| compound | space group | functional | result |
|---|---|---|---|
| PrNi2Sn2 | I4/mmm, tetragonal | r2SCAN | DOS at EF with SOC 0.68 per eV per atom |
| La3Ga2Sn3 | Cmcm, orthorhombic | r2SCAN | DOS at EF with SOC 0.32 per eV per atom |
| NiPtP | P2_1/m, monoclinic | r2SCAN | DOS at EF with SOC 0.34 per eV per atom; cohesive energy including spin-orbit coupling 4.80 eV/atom |
| Heusler HoAu2In | - | r2SCAN | DOS at EF with SOC 0.37 per eV per atom |
| TiPd2Au2 | C2/m, monoclinic | r2SCAN | DOS at EF with SOC 0.53 per eV per atom |
| Y2Ag3SnTe6 | C2/m, monoclinic | r²SCAN+rVV10 | DOS at EF with SOC 0.20 per eV per atom |
| V2CTe2 | R-3m, rhombohedral | r²SCAN+rVV10 | DOS at EF with SOC 0.40 per eV per atom |
| Hf3ZrCo2 | Pmc21 | r2SCAN | DOS at EF with SOC 0.76 per eV per atom; cohesive energy including spin-orbit coupling 5.71 eV/atom |
| Mn3Pt12In | P4/mmm | r2SCAN | DOS at EF with SOC 0.76 per eV per atom |
| MnPtCu2 | I-4m2, tetragonal | r2SCAN | DOS at EF with SOC 0.24 per eV per atom; cohesive energy including spin-orbit coupling 4.37 eV/atom |
| Ir3Pt | P4/mmm, tetragonal | r2SCAN | DOS at EF with SOC 1.00 per eV per atom; cohesive energy including spin-orbit coupling 6.04 eV/atom |
| La5Pt2In | I4/mcm, tetragonal | r2SCAN | DOS at EF with SOC 0.86 per eV per atom |
| YTa2Co9 | R-3m | r2SCAN | DOS at EF with SOC 1.13 per eV per atom; cohesive energy including spin-orbit coupling 5.13 eV/atom |
| Ta3Pt5 | P4/mmm, tetragonal | r2SCAN | DOS at EF with SOC 0.53 per eV per atom; cohesive energy including spin-orbit coupling 6.75 eV/atom |
| Sc2FePt | P4/mmm, tetragonal | r2SCAN | DOS at EF with SOC 0.91 per eV per atom; cohesive energy including spin-orbit coupling 5.07 eV/atom |
| BiAlSe2 | R-3m, rhombohedral | r²SCAN+rVV10 | DOS at EF with SOC 0.14 per eV per atom |
| HfCoRhZn | F-43m | r2SCAN | DOS at EF with SOC 0.26 per eV per atom; cohesive energy including spin-orbit coupling 4.88 eV/atom |
| K3Tl2NpS6 | C2/m, monoclinic | r²SCAN+rVV10 | DOS at EF with SOC 0.42 per eV per atom |
| NbPd2Pt | Pmmn, orthorhombic | r2SCAN | DOS at EF with SOC 0.55 per eV per atom |
| BaPt2As2 | C2/m, monoclinic | r2SCAN | DOS at EF with SOC 0.54 per eV per atom |
| SrAu5Si2 | Immm, orthorhombic | r2SCAN | DOS at EF with SOC 0.29 per eV per atom |
| Ni7Ir3Si4 | C2/m | r2SCAN | DOS at EF with SOC 0.57 per eV per atom; cohesive energy including spin-orbit coupling 5.37 eV/atom |
| Ba3Mg2Sn9 | Immm, orthorhombic | r2SCAN | DOS at EF with SOC 0.33 per eV per atom |
| Li2Tl2IrO6 | C2/m, monoclinic | r2SCAN | DOS at EF with SOC 0.26 per eV per atom |
| YAu2GaAl | P4/nmm | r2SCAN | DOS at EF with SOC 0.41 per eV per atom |
| Sr2CaPd3Sb4 | P-4m2, tetragonal | r²SCAN+rVV10 | DOS at EF with SOC 0.47 per eV per atom |
| Ti6IrPd | Pm-3, cubic | r2SCAN | DOS at EF with SOC 0.75 per eV per atom |
| Y5SbS5 | C2/m, monoclinic | r²SCAN+rVV10 | DOS at EF with SOC 0.28 per eV per atom |
| Ac2Mn2As2O3 | I4/mmm, tetragonal | r2SCAN | DOS at EF with SOC 0.22 per eV per atom |
| Sc5GaTe4 | I4/m, tetragonal | r2SCAN | DOS at EF with SOC 0.45 per eV per atom |
| BaIr2Zn2B | P4/mmm | r2SCAN | DOS at EF with SOC 0.35 per eV per atom |
| InSn2Te3 | Immm, orthorhombic | r²SCAN+rVV10 | DOS at EF with SOC 0.38 per eV per atom |